Computed values

Compound  Space group  Case  Functional  Remark  Result
Y2IrZn  #11  -  r2SCAN  -  plasma energy ħω_p 3.45 eV; rms electron group velocity at EF 3.71 ×10⁵ m/s; electrical resistivity times electron MFP 16.4 ×10⁻¹⁶ Ω m²; minimum unscreened plasma frequency 2.59 eV; ωp,max 4.10 eV; resistivity–mean free path product along the best axis 12.4 ×10⁻¹⁶ Ω m²
VMn4Al3  #123  -  r2SCAN  -  density of states at the Fermi energy 0.45 per eV per atom
Bi2Te3  #160  at T = 600 K  r2SCAN+rVV10  -  3rd-order/2nd-order force ratio in percent for thermal displacements with classical statistics 29; % of heat-carrying phonon scattering from 4ph processes 14; percent of lattice heat conduction due to interband phonon tunneling 10
Ga5As2PS3  #25  -  r2SCAN  signs depend on the cell's orientation  second-order NLO tensor element d31 34.7 pm/V; second-order NLO tensor element d32 -33.3 pm/V; second-order NLO tensor element d33 3.65 pm/V
MgZrMn4  #216  -  r2SCAN  -  average Bader volume per Mg atom 6.2 Å³; average Bader volume per Zr atom 17.8 Å³; average Bader volume per Mn atom 18.8 Å³
BaCaNi  #11  +2% strain along [100], no Poisson relaxation  GAM  -  lowest zone-centre optic mode frequency (negative when imaginary) 50.23 1/cm
NaTl2US4  #10  -  r2SCAN+rVV10 shifted to the HSE06 gap  -  theoretical absorption onset energy minus bandgap 0.39 eV; E_onset (direct absorption, α = 10/μm) 2.91 eV; α at 589 nm (direct transitions only) 1.0 per μm; maximum theoretical PV efficiency for a 0.5-micrometer-thick absorber (direct absorption only) 18.0 %
InGa12AlN14  #146  -  strained cells' stresses (r2SCAN)  -  longitudinal elastic stiffness given to AMSET 335 GPa
Ca3Ag3P  Cmcm  -  r2SCAN  -  ε2^inter(3 eV) 5.6; ε2^inter(5 eV) 4.8
Fe2SbBr8  #12  -  HSE06  -  theoretical bandgap 0.4 eV
Tl2Fe2Br7  Cm  -  r2SCAN+U+rVV10  -  EFG Vzz (Tl) -6.06 ×10²¹ V/m²; electric field gradient asymmetry η at the thallium nucleus 0.54
chalcopyrite CdSiSb2  -  -  r2SCAN  -  large-polaron binding energy for holes 1 meV; large-polaron binding energy for electrons 1 meV
ReCo3  #194  in the unit cell of ReIr3  optB88-vdW  -  spin polarization ratio near the Fermi energy -0.95 %; max. atomic spin moment ms 0.759 Bohr magnetons
substitutional S on the Si site at the PtSi(110)/Si(111) interface  -  1.3×10¹⁴ atoms/cm²  HSE06  another sort of site lies lower; an idealized interface; the same calculation in r2SCAN failed its lab check  electron barrier height 0.48 eV; ΦBp 0.67 eV
IrPSe  #198  -  PBEsol  -  lowest zone-centre optic mode frequency (negative when imaginary) 127.3 1/cm; direction-averaged optical dielectric constant 15.98; long-wavelength refractive index n∞ averaged over polarisation directions 3.998; extraordinary minus ordinary refractive index 0.000
Ag2O(SeO4)  #58  -  r2SCAN  -  average Bader volume per Ag atom 17.7 Å³; average Bader volume per Se atom 8.5 Å³; average Bader volume per O atom 15.5 Å³